Calculated properties

compound, symmetry, case, functional, remark, result
Ba4CaTe5, I4/mmm, +0.8% biaxial strain in the (110) plane, PET-OMat-S (machine-learned potential), -, volume 43 Å³/atom
triclinic sodium copper hydride NaCuH₃, P1̄, -, DFT (r2SCAN), -, mean electron mass 0.54 m_e
rhombohedral iron vanadium fluoride FeVF₆, R3̄, -, r2SCAN+U and HSE06, -, strongest infrared line 506 cm-1; strongest infrared line's intensity 1584 km/mol; total infrared intensity 3618 km/mol; highest polar longitudinal frequency 675 cm-1
hexagonal lithium cadmium antimonide LiCdSb, P6₃mc, -, DFT (r2SCAN), -, energy of formation -0.4 eV/atom
rhombohedral nickel rhodium oxide Ni₃RhO₆, R3̄, -, r2SCAN+U, -, calculated whole band gap of the insulating spin 2.94 eV
CaYTeSe, R3m, -, r2SCAN+rVV10, -, field gradient's asymmetry (Se) 0.00
PtAu2Sn3, R-3c, -, DFT (r2SCAN), -, width of hyperbolic range 0.00 eV; mean interband ε2 from 800 to 2500 nm 43
tetragonal intermetallic MnRh₂Al₃, P4/mmm, -, MACE-MPA-0 (machine-learned potential), -, lowest optical phonon at the zone centre (negative if imaginary) 100.4 cm⁻¹
Co2Ge3O8, C2/m, -, r2SCAN+U, -, bulk over shear modulus 2.84; longitudinal sound speed 6.62 km/s; transverse sound speed 3.24 km/s; mean sound speed 3.64 km/s; Debye temperature 496 K; minimum lattice thermal conductivity 1.5 W/(m K)
monoclinic strontium cobalt fluoride SrCoF₆, C2/m, -, hybrid DFT (HSE06), -, calculated least direct gap 3.66 eV
orthorhombic potassium triniobate, Cmcm, "N_O, 4c (0, 0.28, 0.25)", r2SCAN with HSE06 band edges, -, zero phonon line (electron capture at charge 0) 2.57 eV; relaxation energy (electron capture at charge 0) 0.89 eV; mean phonon energy (electron capture at charge 0) 67 meV; lower bound on the Huang Rhys factor (electron capture at charge 0) 13.4; classical barrier to nonradiative capture (electron capture at charge 0) 0.79 eV; emission peak if radiative (electron capture at charge 0) 1.68 eV
InCdGaF6, P312, +3.6% biaxial strain in the (0001) plane, PET-MAD-S 1.6 (machine-learned potential), -, "energy relative to the unstrained cell 11.73 meV/atom; mean in-plane stress, positive in tension 3.070 GPa"
tetragonal yttrium oxybromide, P4/nmm, -, r2SCAN+rVV10, -, hydrostatic bulk modulus 26.8 GPa
tetragonal BCuHg₂Se₄, I4̄, -, DFT (r2SCAN), doubtful: the gap is so narrow that the bands may be crossed or inverted, calculated band gap 0.0 eV
rhombohedral gallium oxyhydroxide, R3m, -, DFT (r2SCAN), -, "largest coupling of a longitudinal thickness vibration 43.7 %; largest longitudinal piezoelectric strain coefficient 16.3 pC/N; largest longitudinal piezoelectric stress coefficient 3.06 C/m²; largest transverse coefficient e31,f of a clamped film 0.76 C/m²; largest longitudinal piezoelectric voltage coefficient 139.6 mV m/N; largest harvesting figure e31,f²/ε 6.7 GPa"
LaAgZnGa2, I-4m2, -, DFT (r2SCAN), -, states at the Fermi level 0.35 per eV per atom
CaMn3Br8, R-3m, -, hybrid DFT (HSE06), -, sizes of the largest moments within atomic spheres (Mn) 4.58 μB
tetragonal calcium silver oxide CaAg₂O₄, I4₁/a, temperature: 600 K, DFT (r2SCAN), -, lattice thermal conductivity (a) 5.2 W/(m K); lattice thermal conductivity (b) 5.2 W/(m K); lattice thermal conductivity (c) 6.0 W/(m K)
FeSi, Pm-3m, "+3% biaxial strain in the (001) plane, other dimensions held", HISS, doubtful, density of states within about 0.2 eV of the Fermi level 0.051 states/eV per atom
monoclinic silver magnesium indium sulfide AgMg₂InS₄, Cm, -, DFT (r2SCAN), -, mean phonon frequency (Ag) 68 cm-1; mean phonon frequency (Mg) 252 cm-1; mean phonon frequency (In) 121 cm-1; mean phonon frequency (S) 241 cm-1
orthorhombic scandium cobalt germanide Sc₃CoGe₂, Pnma, -, DFT (r2SCAN), -, resistivity times mean free path along worst axis 96.3 ×10⁻¹⁶ Ω m²; spin polarisation of current -6 %
tetragonal intermetallic Nb₂Cu, I4/mcm, -, HSE12, -, calculated band gap 0.0 eV
orthorhombic hafnium palladium silicide Hf₃Pd₂Si₃, Cmcm, -, DFT (r2SCAN), -, field gradient Vzz (Pd) -1.97 ×10²¹ V/m²; field gradient's asymmetry (Pd) 0.45; quadrupole coupling size (Pd) 31.4 MHz; highest NQR line (Pd) 9.10 MHz
hexagonal rubidium arsenide, P6₃/mmc, mobile holes (h⁺), HSE06+SOC, -, Seebeck coefficient at 900 K (doping 1e+18 per cm³) -192 μV/K; Seebeck coefficient at 900 K (doping 1e+19 per cm³) -189 μV/K; Seebeck coefficient at 900 K (doping 1e+20 per cm³) 165 μV/K; Seebeck coefficient at 900 K (doping 1e+21 per cm³) 214 μV/K
orthorhombic intermetallic NbVAl, Imma, -, DFT (r2SCAN), -, "electrons per atom (filled shells, Nb 4d) 4.3; band centre from the Fermi level (filled shells, Nb 4d) -1.67 eV; electrons per atom (filled shells, V 3d) 4.0; band centre from the Fermi level (filled shells, V 3d) -1.44 eV; electrons per atom (filled shells, Al 3p) 2.4; band centre from the Fermi level (filled shells, Al 3p) -2.87 eV"
tetragonal AgCuF₂Pb₂S₂, P4̄m2, -, optB88-vdW, -, hole mass (harmonic mean over directions) 0.872 m_e
orthorhombic C₆H₆N₄Ni, Pbcn, -, r2SCAN+rVV10, -, field gradient Vzz (Ni) -15.0 ×10²¹ V/m²; field gradient's asymmetry (Ni) 0.02; quadrupole coupling size (Ni) 58.7 MHz; highest NQR line (Ni) 29.4 MHz
orthorhombic cesium thallium antimonide CsTl₄Sb₂, Cmmm, -, r2SCAN+rVV10, -, permittivity at 633 nm (ε1) -5.1; permittivity at 633 nm (ε2) 21
rhombohedral Pd₂PtSe₃Te₃, R3, "isolated sheet, 1-layer slab", rVV10, -, cleavage energy 0.7 J/m2
orthorhombic intermetallic Ti₃NbIn₂, Cmmm, -, DFT (r2SCAN), -, volume 18 Å³/atom
orthorhombic intermetallic Au₃In, Pmmn, "+2.25% (001) biaxial strain, out-of-plane dimension fixed", DFT (r2SCAN), -, "density of states within about 0.2 eV of the Fermi level 0.311 states/eV per atom; mean in-plane stress, positive in tension 5.381 GPa"
tetragonal KNaNbO₅Sm, P4/nmm, -, DFT (r2SCAN), -, nearest neighbours (Nb–O) 1.84 Å; nearest neighbours (Na–O) 2.27 Å; nearest neighbours (Sm–O) 2.45 Å; nearest neighbours (K–O) 2.86 Å